Simulation summary

cubic Ru3TiC in Pm-3m by optB86b-vdW → Poisson's ratio (Voigt–Reuss–Hill average) 0.241, polycrystalline longitudinal elastic wave velocity v_l 7.408 km s⁻¹, speed of sound (shear waves, polycrystal) 4.327 km s⁻¹, Debye temperature (elastic) 610.4 K
cubic ordered MgCd0.25Hg0.75LaIn in P-43m, in the Mg4La4Zn3CdIn4 lattice by r2SCAN → Poisson's ratio (Voigt–Reuss–Hill average) 0.384, polycrystalline longitudinal elastic wave velocity v_l 3.385 km s⁻¹, speed of sound (shear waves, polycrystal) 1.470 km s⁻¹, Debye temperature (elastic) 169.3 K
cubic AgPd7 in Fm-3m by LDA → Poisson's ratio (Voigt–Reuss–Hill average) 0.376, polycrystalline longitudinal elastic wave velocity v_l 4.923 km s⁻¹, speed of sound (shear waves, polycrystal) 2.198 km s⁻¹, Debye temperature (elastic) 304.2 K
orthorhombic Nb2CSi in Pmm2 by PBEsol → Poisson's ratio (Voigt–Reuss–Hill average) 0.359, polycrystalline longitudinal elastic wave velocity v_l 6.412 km s⁻¹, speed of sound (shear waves, polycrystal) 3.010 km s⁻¹, Debye temperature (elastic) 416.5 K